Calculated properties

| Compound | Space group | System | Method | Remark | Result |
|---|---|---|---|---|---|
| Ni₄PdCo | No. 12 | +1.5% [100] uniaxial strain | PET-OMat-S (machine-learned potential) | - | strain energy per atom 1.158 meV per atom; uniaxial stress (tension positive) 2.162 GPa |
| strontium stannate (SrSnO₃) | No. 74 | +2.4% [010] uniaxial strain | PBEsol+D3(BJ) | - | strain energy per atom 4.918 meV per atom; uniaxial stress (tension positive) 4.832 GPa |
| C₁₈H₁₂Br₄ | No. 2 | (001) in-plane biaxial strain of +2.4% | rVV10 | - | strain energy per atom 0.814 meV per atom; ⟨σ_∥⟩ (tension positive) 0.436 GPa |
| Zr4Mo4Al3Ga | Amm2 | -1.2% biaxial strain in the (001) plane | r²SCAN | doubtful | strain energy per atom 5.125 meV per atom |
| VNb₂Ta₂N₅ | No. 187 | (0001) in-plane biaxial strain of +1.5% | PET-OMAD-S (machine-learned potential) | - | strain energy per atom 9.104 meV per atom; ⟨σ_∥⟩ (tension positive) 9.229 GPa |
| WMoS3Se | - | sheet, +2% uniaxial strain in its plane, at right angles to a shortest lattice vector, other dimensions held | Stillinger-Weber (force field) | - | strain energy per atom 4.100 meV per atom; 2D uniaxial stress σ (positive in tension) 2.221 N/m |
| ordered In₀.₅Al₀.₅P | No. 160 | +3% (112̄0) biaxial strain, out-of-plane dimension fixed | DFT-LDA | - | strain energy per atom 22.45 meV per atom; ⟨σ_∥⟩ (tension positive) 5.030 GPa |
| Na2SrSe2 | P-3m1 | -2% biaxial strain in the (11-20) plane | MACE-MPA-0+D3(BJ) (machine-learned potential) | - | strain energy per atom 4.677 meV per atom; ⟨σ_∥⟩ (tension positive) -1.429 GPa |
| rhombohedral perovskite AlBiO₃ | - | sheared by +4.5% between the [11̄00] and [112̄0] axes | r²SCAN | - | strain energy per atom 7.029 meV per atom; shearing stress 4.490 GPa |
| Sr₂OI₂ | No. 72 | (100) in-plane biaxial strain of -1% | r²SCAN | - | strain energy per atom 0.794 meV per atom; ⟨σ_∥⟩ (tension positive) -0.389 GPa |
| AgAlS2 | P3m1 | -1% biaxial strain in the (10-10) plane | SCAN+rVV10 | - | strain energy per atom 2.223 meV per atom; ⟨σ_∥⟩ (tension positive) -1.721 GPa |
| CdMgGe₂P₃As | No. 1 | +1.5% [010] uniaxial strain | GGA-PBEsol | - | strain energy per atom 1.014 meV per atom; uniaxial stress (tension positive) 0.972 GPa |
| RhMn₂B₂ | No. 65 | sheared by +4.5% between the [010] and [001] axes | SevenNet-0 (machine-learned potential) | - | strain energy per atom 1.943 meV per atom; shearing stress 1.465 GPa |
| Ca3MgO4 | Cmmm | -0.8% uniaxial strain along [001] | r²SCAN | - | strain energy per atom 0.506 meV per atom; uniaxial stress (tension positive) -1.603 GPa |
| Al₃InP₂As₂ | No. 115 | under uniaxial strain of +2% in the [110] direction, other dimensions fixed | GGA-PBEsol | - | strain energy per atom 3.077 meV per atom; uniaxial stress (tension positive) 2.180 GPa |
| Ga₂Al₂S₅Se | No. 5 | (001) in-plane biaxial strain of -0.75% | SevenNet-l3i5 (machine-learned potential) | - | strain energy per atom 1.223 meV per atom; ⟨σ_∥⟩ (tension positive) -1.408 GPa |
| CuCdGaS3 | Cm | -3% biaxial strain in the (001) plane | r²SCAN | - | strain energy per atom 11.62 meV per atom; ⟨σ_∥⟩ (tension positive) -3.042 GPa |
| Cu₃Se₂ | No. 155 | +3.6% (0001) biaxial strain, out-of-plane dimension fixed | PET-OMAD-S (machine-learned potential) | - | strain energy per atom 20.32 meV per atom; ⟨σ_∥⟩ (tension positive) 5.105 GPa |
| InGa₂PAs₂ | No. 156 | (0001) in-plane biaxial strain of -3% | PET-OMAD-S (machine-learned potential) | - | strain energy per atom 19.01 meV per atom; ⟨σ_∥⟩ (tension positive) -4.464 GPa |
| chalcopyrite BeSiN2 | I-42d | -0.75% biaxial strain in the (100) plane | PET-OMat-S (machine-learned potential) | - | strain energy per atom 1.279 meV per atom; ⟨σ_∥⟩ (tension positive) -3.227 GPa |
| Mn₂CoFe₃ | No. 12 | (001) in-plane biaxial strain of -1.6% | MEAM (force field) | - | strain energy per atom 3.853 meV per atom; ⟨σ_∥⟩ (tension positive) -3.426 GPa |
| Ti4VGe3 | I4/mcm | +1.2% uniaxial strain along [110] | PET-OMAD-S (machine-learned potential) | - | strain energy per atom 1.645 meV per atom; uniaxial stress (tension positive) 2.917 GPa |
| Ga₂AuLa | No. 166 | (0001) in-plane biaxial strain of -1.5% | PET-MAD-S 1.6 (machine-learned potential) | - | strain energy per atom 5.936 meV per atom; ⟨σ_∥⟩ (tension positive) -2.963 GPa |
| Al₅In₂P₃As₄ | No. 160 | -3% [0001] uniaxial strain | GFN1-xTB (tight binding) | - | strain energy per atom 5.858 meV per atom; uniaxial stress (tension positive) -2.664 GPa |